Calculated properties

| Compound | Space group | Case | Theory | Remark | Result |
|---|---|---|---|---|---|
| ordered Ge₀.₂Si₀.₈C | Imm2 | - | r²SCAN | - | lowest zone-centre optic mode frequency (negative when imaginary) 199.0 cm-1; directionally averaged lattice thermal conductivity κL at room temperature 178.3 W m⁻¹ K⁻¹; direction-averaged lattice contribution to the thermal conductivity at room temperature with every element isotopically pure 219.0 W m⁻¹ K⁻¹ |
| L12 TiIr₃ | Pm-3m | pressurized to 20 GPa | LDA | - | lowest zone-centre optic mode frequency (negative when imaginary) 152.1 cm-1 |
| ordered PbSe₀.₈Te₀.₂ | R-3m | - | GGA-PBEsol | - | lowest zone-centre optic mode frequency (negative when imaginary) 32.25 cm-1 |
| Y3GaAlN5 | R3m | - | PET-OMat-S (machine-learned potential) | - | lowest zone-centre optic mode frequency (negative when imaginary) 36.00 cm-1 |
| CoMnCr₄Se₈ | F-43m | - | r²SCAN | not the ground state | lowest zone-centre optic mode frequency (negative when imaginary) 94.53 cm-1 |
| YMn₂Si₂ | I4/mmm | lattice parameters set to ScMn₂Si₂ values | GGA-PBEsol | - | lowest zone-centre optic mode frequency (negative when imaginary) 193.6 cm-1 |
| NiGeO₃ | R3c | - | GGA-PBEsol | not the ground state | lowest zone-centre optic mode frequency (negative when imaginary) 187.2 cm-1 |
| Ir4Sb4TeSe3 | R3 | - | GGA-PBEsol | - | lowest zone-centre optic mode frequency (negative when imaginary) 93.66 cm-1; ε∞ (isotropic average) 19.07; polarization-averaged long-wavelength refractive index 4.366 |
| ordered Hf₀.₅Zr₀.₅N | Pmmn | - | GGA-PBEsol | - | lowest zone-centre optic mode frequency (negative when imaginary) 121.5 cm-1 |
| AcSCl | F-43m | -0.5% biaxial strain in the (111) plane | GGA-PBEsol | - | lowest zone-centre optic mode frequency (negative when imaginary) 158.4 cm-1; ε∞ (isotropic average) 4.872; polarization-averaged long-wavelength refractive index 2.207; birefringence Δn (ne − no) 0.001 |
| Ti₄GaSiC₂ | P-6m2 | - | PET-OMat-S (machine-learned potential) | - | lowest zone-centre optic mode frequency (negative when imaginary) 99.73 cm-1 |
| Pd₃Si₂ | R-3m | - | MACE-MPA-0 (machine-learned potential) | - | lowest zone-centre optic mode frequency (negative when imaginary) 57.84 cm-1 |
| W₅Pt | Cmmm | - | r²SCAN | - | lowest zone-centre optic mode frequency (negative when imaginary) 38.09 cm-1 |
| HfSnPtSe₆ | Cm | lattice parameters set to TiSnPtSe₆ values | rVV10 | - | lowest zone-centre optic mode frequency (negative when imaginary) 44.20 cm-1 |
| CaMg₂P₂O₈ | P-3 | - | MACE-MPA-0 (machine-learned potential) | - | lowest zone-centre optic mode frequency (negative when imaginary) 98.14 cm-1 |
| MgPb2Sn2Se5 | R3m | on the lattice of MgCd2Sn2Se5 | GGA-PBEsol | - | lowest zone-centre optic mode frequency (negative when imaginary) 46.78 cm-1 |